DFT results

r2SCAN with HSE06 band edges gives Al on the Si site (AlSi) in SrMg3SiN4 [I41/a, tetragonal] (in the growth that favours it most) (remark: further charges may be stable) a midgap formation energy of -0.04 eV.

r2SCAN with HSE06 band edges gives an interstitial H atom (H(i)) in α-sodium antimony disulfide (in the growth that favours it most) a midgap formation energy of 1.49 eV.

r2SCAN+rVV10 with HSE06 band edges predicts that Li on the Cd site (LiCd) in Cd2GeSiAs4 [I-4, tetragonal] (site 2c at 0 0.5 0.25, in the growth that favours it most) has a midgap formation energy of 0.35 eV.

r2SCAN with HSE06 band edges gives F on the Se site (FSe) in TbErAg2Se4 [Cmm2, orthorhombic] (site 4d at 0.2 0 0.72, in the growth that favours it most) (remark: further charges may be stable) a midgap formation energy of 2.02 eV.

r2SCAN with HSE06 band edges predicts that F on the O site (FO) in YScO3 (yttrium scandate) [Ibca, orthorhombic] (site 16f at 0.11 0.15 0.87, in the growth that favours it most) has a midgap formation energy of -1.37 eV.

r2SCAN with HSE06 band edges gives Zr on C's site in Si2(CN2)N2 [Aea2] (in equilibrium with the phases into which the crystal would decompose) (remark: further charges may be stable) a midgap formation energy of 4.32 eV.

r2SCAN with HSE06 band edges predicts that a vanadium-site vacancy (v(V)) in Zn4V2O9 [P21, monoclinic] (site 2a at 0.14 0.17 0.0, in the growth that favours it most) (remark: further charges may be stable) has a midgap formation energy of 5.76 eV.

r2SCAN with HSE06 band edges gives an O-site vacancy (v(O)) in Ca2BiVO6 [Cmc21, orthorhombic] (site 8b at 0.15 0.5 0.75, in the growth that favours it most) (remark: further charges may be stable) a midgap formation energy of 1.68 eV.

r2SCAN with HSE06 band edges predicts that Si on the P site (SiP) in CdP2 (cadmium diphosphide) [I4122, tetragonal] (in the growth that favours it most) has a midgap formation energy of 1.54 eV.

r2SCAN with HSE06 band edges gives La vacancy in La2Zn2O5 [Pnma] (in the growth that favours it most) (remark: further charges may be stable) a midgap formation energy of -1.17 eV.

r2SCAN with HSE06 band edges gives Si on the P site (SiP) in HgPbP14 [Pnma, orthorhombic] (site 4c at 0.09 0.25 0.39, in the growth that favours it most) (remark: further charges may be stable) a midgap formation energy of 1.05 eV.

r2SCAN with HSE06 band edges predicts that Pr on the La site (PrLa) in cubic lanthanum oxide [Ia-3, cubic] (site 24d at 0.28 0 0.25, in the growth that favours it most) (remark: further charges may be stable) has a midgap formation energy of -0.01 eV.

r2SCAN with HSE06 band edges predicts that Al on the Zn site (AlZn) in CuZnGaSe3 [Cm, monoclinic] (in the growth that favours it most) has a midgap formation energy of 0.36 eV.

r2SCAN with HSE06 band edges predicts that interstitial H in MgTa2O6 [Pbcn] (in the growth that favours it most) has a midgap formation energy of 0.38 eV.

r2SCAN with HSE06 band edges gives a native O interstitial (O(i)) in orthorhombic inverse perovskite Ca3SiO [Pnma, orthorhombic] (in the growth that favours it most) (remark: further charges may be stable) a midgap formation energy of 1.84 eV.

r2SCAN with HSE06 band edges gives Ti vacancy in NaCuTiS3 [Pnma] (in the growth that favours it most) (remark: further charges may be stable) a midgap formation energy of 1.45 eV.

r2SCAN with HSE06 band edges predicts that a Sr-site vacancy (VSr) in SrGa2As2 [P2/m, monoclinic] (site 1a at 0 0 0, in the growth that favours it most) (remark: further charges may be stable) has a midgap formation energy of 0.50 eV.

r2SCAN with HSE06 band edges gives Sb on the Te site (SbTe) in Rb2In2(Te4O10)(TeO3)2 [P-1, triclinic] (site 2i at 0.22 0.51 0.92, in the growth that favours it most) a midgap formation energy of 1.00 eV.

r2SCAN with HSE06 band edges predicts that a native Cl interstitial (Cl(i)) in UO2Cl2 (uranyl chloride) [Pnma, orthorhombic] (in equilibrium with the phases into which the crystal would decompose) (remark: further charges may be stable) has a midgap formation energy of 2.00 eV.

r2SCAN with HSE06 band edges gives Ba on Cs's site in Cs3ZnH5 [I4/mcm] (site 8h at 0.18 0.68 0, in equilibrium with the phases into which the crystal would decompose) (remark: further charges may be stable) a midgap formation energy of 0.03 eV.

r2SCAN with HSE06 band edges predicts that F on the O site (FO) in Zn3BeO4 [Pmn21, orthorhombic] (site 2a at 0 0.12 0.61, in the growth that favours it most) has a midgap formation energy of -0.51 eV.

r2SCAN with HSE06 band edges predicts that an O-site vacancy (VO) in BaGe4O9 (barium tetragermanate) [P321, trigonal] (site 6g at 0.25 0.51 0.33, in the growth that favours it most) (remark: further charges may be stable) has a midgap formation energy of 0.32 eV.

r2SCAN+rVV10 with HSE06 band edges predicts that La on the Hg site (LaHg) in CuHg2AlTe4 [Pmn21, orthorhombic] (in the growth that favours it most) has a midgap formation energy of 1.55 eV.

r2SCAN with HSE06 band edges gives S on the Se site (SSe) in ternary skutterudite Rh2Ge3Se3 [R-3, rhombohedral] (site 18f at 0.02 0.19 0.33, in the growth that favours it most) a midgap formation energy of 0.12 eV.

r2SCAN with HSE06 band edges gives a native Mo interstitial (Mo(i)) in MoO3 (molybdenum trioxide) [P63/m, hexagonal] (in equilibrium with the phases into which the crystal would decompose) (remark: further charges may be stable) a midgap formation energy of 6.49 eV.

r2SCAN with HSE06 band edges predicts that a Li-site vacancy (VLi) in Rb2Li2SiO4 [P-1, triclinic] (site 2i at 0.43 0.19 0.44, in the growth that favours it most) (remark: further charges may be stable) has a midgap formation energy of 0.06 eV.

r2SCAN with HSE06 band edges predicts that interstitial O in H-LaBO3 [P21/m] (in the growth that favours it most) (remark: further charges may be stable) has a midgap formation energy of -0.18 eV.

r2SCAN with HSE06 band edges predicts that Sn on In's site in InGaN2 [I-42d] (in equilibrium with the phases into which the crystal would decompose) has a midgap formation energy of -0.63 eV.

r2SCAN with HSE06 band edges predicts that an Y-on-Sc antisite defect (YSc) in Y3ScO6 [Ia-3, cubic] (in the growth that favours it most) (remark: Its formation energy is below zero at every Fermi level, so either the crystal takes up this defect in bulk, or a competing phase that would limit it isn't listed) has a midgap formation energy of -0.25 eV.

r2SCAN+rVV10 with HSE06 band edges predicts that an interstitial H atom (H(i)) in Cd3TeS2 [Fdd2, orthorhombic] (in the growth that favours it most) has a midgap formation energy of 1.37 eV.

r2SCAN with HSE06 band edges gives Zn on the Cu site (ZnCu) in enargite-type copper selenophosphate (site 2a at 0 0.15 0, in the growth that favours it most) a midgap formation energy of 0.88 eV.

r2SCAN with HSE06 band edges gives a Tl-site vacancy (VTl) in TlTaS3 [Pnma, orthorhombic] (in the growth that favours it most) (remark: further charges may be stable) a midgap formation energy of 0.36 eV.